La2Cu3Sn [Fmmm] was studied in r²SCAN, where its ρλ along the worst axis equals 27.0 ×10⁻¹⁶ Ω m².